Computed values

Q: What does DFT (LDA) give for tetragonal WSi2C3 (1 0 0) in I-4m2 (film 7.8 angstroms in thickness)?
A: The work function Φ is 5.18 eV.

Task: estimate the DFT (r2SCAN) result for TiRuSbO6 in P312.
Answer: density 6.35 g cm⁻³, E_compound − E_competing phases 51 meV/atom and E_coh per atom 5.33 eV/atom

Task: estimate the r²SCAN+rVV10 result for hexagonal Ba3Sb2P in P-62m.
Answer: 298 K rms displacement ⟨u_c²⟩^(1/2) of barium atoms 0.115 Å, rms displacement of Ba perpendicular to c at 298 K 0.113 Å, 298 K rms displacement ⟨u_c²⟩^(1/2) of antimony atoms 0.111 Å, rms displacement of Sb perpendicular to c at 298 K 0.121 Å, 298 K rms displacement ⟨u_c²⟩^(1/2) of phosphorus atoms 0.105 Å and rms displacement of P perpendicular to c at 298 K 0.122 Å

Task: estimate the hybrid DFT (HSE06) result for orthorhombic Ca3(BH4)3(BO3) in Cmc2_1.
Answer: calculated direct band gap 6.39 eV and calculated band gap including spin-orbit coupling 6.39 eV

Q: What does r²SCAN+rVV10 give for PbPuBr6 in C2/m?
A: The zz component of the Pb electric-field-gradient tensor in its principal axis system is -9.59 ×10²¹ V/m² and the asymmetry parameter of the electric field gradient at Pb is 0.92.

Task: estimate the DFT (r2SCAN) result for Sr3S2Te in P-3m1.
Answer: lowest optical-branch frequency at the BZ center (negative for an imaginary mode) 76.22 1/cm, average lattice thermal conductivity at 300 K 4.084 W m-1 K-1, phonon thermal conductivity perpendicular to the c-axis at 300 K 3.991 W m-1 K-1, lattice thermal conductivity parallel to c (300 K) 4.271 W m-1 K-1 and orientation-averaged phonon thermal conductivity at 300 K for isotopically pure material 4.132 W m-1 K-1

Task: estimate the r²SCAN+rVV10 result for orthorhombic MnThTe3 in Cmcm (calculated at 300 K).
Answer: κL,a 1.2 W m-1 K-1, κL along b 0.71 W m-1 K-1 and lattice thermal conductivity along the c axis 1.5 W m-1 K-1

Q: What does HSE06+SOC give for trigonal SrAg2Se2 in P-3m1?
A: The intrinsic Seebeck coefficient at 900 K is -546 uV/K.